Formula & Symmetry & System & Theory & Remark & Calculated band-gap energy [eV] & experiment \\
\hline
orthorhombic AsNbO4 & Cmmm, No. 65 & - & mBJ & - & 0.51 & - \\
Co(ClO2)Cl2 & Cmcm & - & r2SCAN+U & - & 0.39 & - \\
B6P & R-3m & - & HSE06@PBE & - & 3.25 & band gap 3.3 eV (300 K, indirect) \\
tetragonal LaO4Pa & P4/mmm, No. 123 & - & hybrid DFT (HSE06) & - & 3.85 & - \\
tetragonal sodium molybdate (Na2MoO4) & I-42d, No. 122 & - & hybrid DFT (HSE06) & - & 5.96 & Na2MoO4 (Fd-3m): optical gap 4.57 eV (absorption edge from [F(R)hv]^2 plot, UV-Vis diffuse reflectance) \\
BaP2O6 & P1 & - & evGW0 & - & 9.20 & - \\
Cs2PoF6 & P-3m1 & - & hybrid DFT (HSE06) & - & 6.02 & - \\
monoclinic Ca2O6SiTi & P2_1/c, No. 14 & - & DFT (r2SCAN) & - & 3.21 & - \\
CaAl2Si2-type As2BaMg2 & - & - & HSE06@PBE & - & 1.70 & - \\
B-type thulium(III) oxide & - & - & hybrid DFT (HSE06) & 4f levels left out & 5.87 & Tm2O3 (Ia-3): band gap 5.4 eV \\
tetragonal BaMnSb2 & I4/mmm, No. 139 & +2.4% (100) biaxial strain & DFT-LDA & - & 0.00 & - \\
orthorhombic Ag2BaTe4Zr & Cmm2, No. 35 & +3% [100] uniaxial strain, lateral dimensions fixed & HSE03 & - & 1.83 & - \\
spiroffite (Mn2O8Te3) & - & - & r2SCAN+U & - & 2.86 & - \\
rhombohedral lithium tetrahydroberyllate (Li2BeH4) & R-3, No. 148 & - & DD-RSH-CAM & - & 8.17 & - \\
trigonal silver hexathiohypodiphosphate (Ag2PS3) & P312, No. 149 & - & r2SCAN+rVV10 & - & 1.23 & - \\
tetragonal CaN2Ti & P4/nmm, No. 129 & - & evGW0 & - & 2.29 & - \\
orthorhombic titanium dioxide (TiO2) & Pmmn, No. 59 & - & hybrid DFT (HSE06) & - & 4.66 & TiO2 (anatase, I41/amd): band gap 3.2 eV \\
cubic F2KTl & Fm-3m, No. 225 & - & hybrid DFT (HSE06) & - & 5.79 & - \\
Ru2Ti3 & I4/mmm & - & DFT (PBE) & - & 0.00 & - \\
monoclinic Cl4GaHg & C2/m, No. 12 & - & hybrid DFT (HSE06) & - & 3.76 & - \\
trigonal AlTa & P-3m1, No. 164 & - & DFT (PBEsol) & - & 0.00 & AlTa (phase not stated): band gap 0 eV (metallic, no gap) \\
Ag3Sn & Pm-3m & - & r2SCAN+D3(BJ) & - & 0.00 & Ag3Sn (Pmmn): band gap 0 eV (a metal, no gap) \\
monoclinic SiTe2Tl & P2_1/c, No. 14 & - & hybrid DFT (HSE06) & - & 1.45 & - \\
trigonal LiLuTe2 & P3m1, No. 156 & - & r2SCAN+rVV10 & - & 1.65 & - \\
tetragonal Cr2Ge2Mn2N & I-4m2, No. 119 & - & r2SCAN+rVV10 & - & 0.00 & - \\
tetragonal Cs2In3 & I4/mmm, No. 139 & - & hybrid DFT (HSE06) & - & 0.25 & - \\
trigonal C3Hf2Ti & P-3m1, No. 164 & - & vdW-DF2 & - & 0.00 & - \\
tetragonal F5Hg4Na & I4/mmm, No. 139 & - & G0W0 with spin-orbit coupling & - & 1.79 & - \\
orthorhombic lead antimonate (Pb2Sb2O7) & Ima2, No. 46 & - & hybrid DFT (HSE06) & - & 3.19 & - \\
L10 NiCu & P4/mmm & - & vdW-DF-cx & - & 0.00 & - \\
tetragonal BaNNi & P4_2/mmc, No. 131 & - & r2SCAN+rVV10 & - & 0.00 & - \\
orthorhombic lutetium sulfide (Lu2S3) & Pnma, No. 62 & - & hybrid DFT (HSE06) & - & 1.42 & Lu2S3 (corundum, R-3c): band gap 3.18 eV \\